DFT results

[optB86b-vdW] Y3C2 [P-3m1, trigonal]: magnetic moment per formula unit = 0.00 μB
[DFT (r2SCAN)] WScC2 [I41/amd, tetragonal]: magnetic moment per formula unit = 0.00 μB
[DFT (PBEsol)] Pd9Fe7 [I4/mmm, tetragonal] (remark: not the ground state): magnetic moment per formula unit = 3.86 μB
[r²SCAN+U] Ni9Li36Ge2O31 [C2, monoclinic] (remark: the magnetic order is undecided): magnetic moment per formula unit = 18.00 μB
[DFT (PBEsol)] SnAuMn2S4 [I-42m, tetragonal]: magnetic moment per formula unit = 0.00 μB
[r²SCAN+rVV10] Mg4Se3S [Pm-3m, cubic]: magnetic moment per formula unit = 0.00 μB
[DFT (r2SCAN)] HfAg2CaO4 [Pbcm, orthorhombic]: magnetic moment per formula unit = 0.00 μB
[DFT (PBE)] A15 AlNb3: magnetic moment per formula unit = 0.00 μB
[r²SCAN+rVV10] Li3TaTe4 [P-43m]: magnetic moment per formula unit = 0.00 μB
[rev-vdW-DF2] 1T-ZrSe2 [P-3m1]: magnetic moment per formula unit = 0.00 μB
[DFT (r2SCAN)] half-Heusler SnIrTi: magnetic moment per formula unit = 1.0 μB
[DFT (r2SCAN)] Al5O3N3 [Pmm2, orthorhombic]: magnetic moment per formula unit = 0.00 μB
[revPBE] FeBr2 [P-3m1] (remark: it relaxed far from the starting structure): magnetic moment per formula unit = 4.00 μB
[DFT (r2SCAN)] Rb2SbF5 [I4mm, tetragonal]: magnetic moment per formula unit = 0.00 μB
[DFT (r2SCAN)] NbScO3F2 [Pc, monoclinic]: magnetic moment per formula unit = 0.00 μB
[DFT (PBEsol)] Ni4GeSi7 [P-43m, cubic]: magnetic moment per formula unit = 0.00 μB
[DFT (r2SCAN)] GaCoCr2 [P3m1, trigonal]: magnetic moment per formula unit = 0.3 μB
[r²SCAN+U] Mn5Na2Ge2O10 [C2, monoclinic]: magnetic moment per formula unit = 5.00 μB
[r²SCAN+rVV10] Sr3Ge2B6O16 [P-1, triclinic]: magnetic moment per formula unit = 0.00 μB
[DFT (r2SCAN)] ZrSc3 [P-6m2, hexagonal]: magnetic moment per formula unit = 1.69 μB
[r²SCAN+rVV10] BiIn2 [P63/mmc, hexagonal]: magnetic moment per formula unit = 0.00 μB
[DFT (r2SCAN)] Ag4Mg2Gd [I4/mmm, tetragonal] (remark: the magnetic order is undecided): magnetic moment per formula unit = 7.6 μB
[DFT (r2SCAN)] PbTi4C3 [R-3m, rhombohedral]: magnetic moment per formula unit = 0.00 μB
[DFT (r2SCAN)] Mg2Ca3SrP4 [P21, monoclinic]: magnetic moment per formula unit = 0.00 μB